First-principles data

When orthorhombic Zn$_4$MnSe$_4$S (space group #44) (calculated at 300 K) is calculated with DFT-r2SCAN, the lattice thermal conductivity κ$_L$ is 12 W/mK, the k$_L$ (no isotope scattering) is 13 W/mK, the phonon thermal conductivity for a grain size of 100 nm is 5.4 W/mK, the thermal diffusivity due to phonons is 7.2 mm²/s, the C$_V$/V is 1.73 MJ/(m³ K) and the anharmonic phonon line width in % of frequency (heat-capacity-weighted average) is 1.2. When orthorhombic Cs$_2$HfS$_3$ (space group #63) (calculated at 300 K) is calculated with r²SCAN+rVV10, the a-axis phonon thermal conductivity κ$_{ph}$ is 0.46 W/mK, the lattice contribution to the b-axis thermal conductivity is 0.55 W/mK and the lattice thermal conductivity along [001] is 1.3 W/mK. When Cu2OCl2 (space group Fddd) (at 600 K) is calculated with DFT-r2SCAN, the a-axis phonon thermal conductivity κ$_{ph}$ is 1.9 W/mK, the lattice contribution to the b-axis thermal conductivity is 2.7 W/mK and the lattice thermal conductivity along [001] is 1.2 W/mK. We ran r²SCAN+rVV10 on trigonal Pd$_3$V$_2$S$_8$ (space group #164) (calculated at 600 K) and found that its a-axis phonon thermal conductivity κ$_{ph}$ is 1.4 W/mK, its lattice contribution to the b-axis thermal conductivity is 1.4 W/mK and its lattice thermal conductivity along [001] is 0.97 W/mK. We ran r²SCAN+rVV10 on sulvanite-type Cu$_3$TaTe$_4$ (calculated at 600 K) and found that its lattice thermal conductivity κ$_L$ is 2.3 W/mK, its k$_L$ (no isotope scattering) is 2.3 W/mK, its phonon thermal conductivity for a grain size of 100 nm is 1.5 W/mK, its thermal diffusivity due to phonons is 1.5 mm²/s, its C$_V$/V is 1.59 MJ/(m³ K) and its anharmonic phonon line width in % of frequency (heat-capacity-weighted average) is 3.0. When orthorhombic UVSe$_3$ (space group #62) (calculated at 600 K) is calculated with DFT-r2SCAN, the lattice thermal conductivity κ$_L$ is 0.94 W/mK, the k$_L$ (no isotope scattering) is 0.95 W/mK, the phonon thermal conductivity for a grain size of 100 nm is 0.83 W/mK, the thermal diffusivity due to phonons is 0.52 mm²/s, the C$_V$/V is 1.81 MJ/(m³ K) and the anharmonic phonon line width in % of frequency (heat-capacity-weighted average) is 3.6. We ran DFT-r2SCAN on trigonal La$_6$MnGe$_2$S$_{14}$ (space group #143) (calculated at 300 K) and found that its a-axis phonon thermal conductivity κ$_{ph}$ is 1.7 W/mK, its lattice contribution to the b-axis thermal conductivity is 1.7 W/mK and its lattice thermal conductivity along [001] is 2.2 W/mK. We ran r²SCAN+rVV10 on rhombohedral CuSbS$_3$ (space group #148) (calculated at 300 K) and found that its lattice thermal conductivity κ$_L$ is 12 W/mK, its k$_L$ (no isotope scattering) is 13 W/mK, its phonon thermal conductivity for a grain size of 100 nm is 5.6 W/mK, its thermal diffusivity due to phonons is 6.9 mm²/s, its C$_V$/V is 1.81 MJ/(m³ K) and its anharmonic phonon line width in % of frequency (heat-capacity-weighted average) is 1.2. When monoclinic HgCd$_5$O$_6$ (space group #12) (calculated at 300 K) is calculated with DFT-r2SCAN, the lattice thermal conductivity κ$_L$ is 4.0 W/mK, the k$_L$ (no isotope scattering) is 4.1 W/mK, the phonon thermal conductivity for a grain size of 100 nm is 2.9 W/mK, the thermal diffusivity due to phonons is 1.4 mm²/s, the C$_V$/V is 2.81 MJ/(m³ K) and the anharmonic phonon line width in % of frequency (heat-capacity-weighted average) is 7.7. We ran r²SCAN+rVV10 on monoclinic AuIn$_5$Te$_8$ (space group #5) (calculated at 600 K) and found that its a-axis phonon thermal conductivity κ$_{ph}$ is 0.45 W/mK, its lattice contribution to the b-axis thermal conductivity is 0.40 W/mK and its lattice thermal conductivity along [001] is 0.46 W/mK. We ran DFT-r2SCAN on marcasite-type OsAs$_2$ (calculated at 600 K) and found that its a-axis phonon thermal conductivity κ$_{ph}$ is 13 W/mK, its lattice contribution to the b-axis thermal conductivity is 14 W/mK and its lattice thermal conductivity along [001] is 14 W/mK. When monoclinic Cs$_4$ZrO$_4$ (space group #14) (calculated at 300 K) is calculated with r²SCAN+rVV10, the lattice thermal conductivity κ$_L$ is 0.59 W/mK, the k$_L$ (no isotope scattering) is 0.59 W/mK, the phonon thermal conductivity for a grain size of 100 nm is 0.55 W/mK, the thermal diffusivity due to phonons is 0.41 mm²/s, the C$_V$/V is 1.45 MJ/(m³ K) and the anharmonic phonon line width in % of frequency (heat-capacity-weighted average) is 6.4. When monoclinic Ag$_2$CoCr$_2$S$_6$ (space group #12) (calculated at 300 K) is calculated with DFT-r2SCAN (remark: metallic, and in good metals electrons carry most of the heat; the lattice part leaves out scattering by electrons, so may be too high), the lattice thermal conductivity κ$_L$ is 7.3 W/mK, the k$_L$ (no isotope scattering) is 7.4 W/mK, the phonon thermal conductivity for a grain size of 100 nm is 4.7 W/mK, the thermal diffusivity due to phonons is 3.9 mm²/s, the C$_V$/V is 1.90 MJ/(m³ K) and the anharmonic phonon line width in % of frequency (heat-capacity-weighted average) is 2.7. When BaV3O8 (space group P-1) (at 600 K) is calculated with r²SCAN+U, the a-axis phonon thermal conductivity κ$_{ph}$ is 1.9 W/mK, the lattice contribution to the b-axis thermal conductivity is 1.8 W/mK and the lattice thermal conductivity along [001] is 1.2 W/mK. When alpha-IrSn$_4$ (calculated at 300 K) is calculated with DFT-r2SCAN (remark: metallic, and in good metals electrons carry most of the heat; the lattice part leaves out scattering by electrons, so may be too high), the lattice thermal conductivity κ$_L$ is 3.0 W/mK, the k$_L$ (no isotope scattering) is 3.0 W/mK, the phonon thermal conductivity for a grain size of 100 nm is 1.7 W/mK, the thermal diffusivity due to phonons is 1.7 mm²/s, the C$_V$/V is 1.72 MJ/(m³ K) and the anharmonic phonon line width in % of frequency (heat-capacity-weighted average) is 1.5. We ran DFT-r2SCAN on calcite-type InBO3 (space group R-3c) (at 300 K) and found that its lattice thermal conductivity κ$_L$ is 17 W/mK, its k$_L$ (no isotope scattering) is 17 W/mK, its phonon thermal conductivity for a grain size of 100 nm is 9.7 W/mK, its thermal diffusivity due to phonons is 6.7 mm²/s, its C$_V$/V is 2.51 MJ/(m³ K) and its anharmonic phonon line width in % of frequency (heat-capacity-weighted average) is 1.1. We ran DFT-r2SCAN on rhombohedral RbLuO$_2$ (space group #166) (calculated at 600 K) and found that its a-axis phonon thermal conductivity κ$_{ph}$ is 4.9 W/mK, its lattice contribution to the b-axis thermal conductivity is 4.9 W/mK and its lattice thermal conductivity along [001] is 2.4 W/mK. We ran DFT-r2SCAN on tetragonal BaAl$_4$As$_2$O$_{12}$ (space group #87) (calculated at 300 K) and found that its lattice thermal conductivity κ$_L$ is 12 W/mK, its k$_L$ (no isotope scattering) is 12 W/mK, its phonon thermal conductivity for a grain size of 100 nm is 7.5 W/mK, its thermal diffusivity due to phonons is 4.7 mm²/s, its C$_V$/V is 2.65 MJ/(m³ K) and its anharmonic phonon line width in % of frequency (heat-capacity-weighted average) is 0.77. We ran DFT-r2SCAN on monoclinic LaYS$_3$ (space group #11) (calculated at 300 K) and found that its a-axis phonon thermal conductivity κ$_{ph}$ is 1.1 W/mK, its lattice contribution to the b-axis thermal conductivity is 2.7 W/mK and its lattice thermal conductivity along [001] is 1.4 W/mK. We ran DFT-r2SCAN on tetragonal ZnAu$_2$O$_4$ (space group #141) (calculated at 300 K) and found that its lattice thermal conductivity κ$_L$ is 9.4 W/mK, its k$_L$ (no isotope scattering) is 9.4 W/mK, its phonon thermal conductivity for a grain size of 100 nm is 6.7 W/mK, its thermal diffusivity due to phonons is 4.1 mm²/s, its C$_V$/V is 2.27 MJ/(m³ K) and its anharmonic phonon line width in % of frequency (heat-capacity-weighted average) is 1.8. When tetragonal CaWO$_4$ (calculated at 300 K) is calculated with DFT-r2SCAN, the lattice thermal conductivity κ$_L$ is 2.8 W/mK, the k$_L$ (no isotope scattering) is 2.8 W/mK, the phonon thermal conductivity for a grain size of 100 nm is 2.4 W/mK, the thermal diffusivity due to phonons is 1.2 mm²/s, the C$_V$/V is 2.40 MJ/(m³ K) and the anharmonic phonon line width in % of frequency (heat-capacity-weighted average) is 2.8. Experimentally, it has a thermal conductivity of 4.6 W/(m K) (single crystal). When monoclinic In$_2$AlAsSe$_3$ (space group #8) (calculated at 600 K) is calculated with r²SCAN+rVV10, the lattice thermal conductivity κ$_L$ is 2.1 W/mK, the k$_L$ (no isotope scattering) is 2.1 W/mK, the phonon thermal conductivity for a grain size of 100 nm is 1.6 W/mK, the thermal diffusivity due to phonons is 1.4 mm²/s, the C$_V$/V is 1.50 MJ/(m³ K) and the anharmonic phonon line width in % of frequency (heat-capacity-weighted average) is 2.7. When AgAuS4 (space group P2/c) (at 300 K) is calculated with DFT-r2SCAN, the a-axis phonon thermal conductivity κ$_{ph}$ is 2.2 W/mK, the lattice contribution to the b-axis thermal conductivity is 1.1 W/mK and the lattice thermal conductivity along [001] is 3.1 W/mK. When tetragonal Al$_2$CO (space group #122) (calculated at 600 K) is calculated with DFT-r2SCAN, the lattice thermal conductivity κ$_L$ is 18 W/mK, the k$_L$ (no isotope scattering) is 18 W/mK, the phonon thermal conductivity for a grain size of 100 nm is 14 W/mK, the thermal diffusivity due to phonons is 5.5 mm²/s, the C$_V$/V is 3.28 MJ/(m³ K) and the anharmonic phonon line width in % of frequency (heat-capacity-weighted average) is 1.6.